First-principles data

* C18H14N2O4 (P-1): r²SCAN+rVV10 elastic constant C44 20.3 GPa, elastic constant C55 13.3 GPa, elastic constant C66 26.7 GPa, elastic constant C14 -10.6 GPa, elastic constant C15 2.3 GPa, elastic constant C16 -8.6 GPa
* GeAsP (C2, no. 5): r²SCAN+rVV10 and r²SCAN elastic constant C11 28.7 GPa, elastic constant C12 9.2 GPa, elastic constant C13 14.1 GPa, elastic constant C22 84.9 GPa, elastic constant C23 21.3 GPa, elastic constant C33 73.9 GPa
* Sc3MgN (Cm, no. 8): r2SCAN elastic constant C44 57.4 GPa, elastic constant C55 21.9 GPa, elastic constant C66 34.6 GPa, elastic constant C15 17.3 GPa, elastic constant C25 -12.3 GPa, elastic constant C35 -19.7 GPa
* Zn3Sb2(NH3)12S8·2NH3 (P-1, no. 2): r²SCAN+rVV10 elastic constant C44 6.5 GPa, elastic constant C55 5.6 GPa, elastic constant C66 8.5 GPa, elastic constant C14 0.4 GPa, elastic constant C15 2.1 GPa, elastic constant C16 -0.1 GPa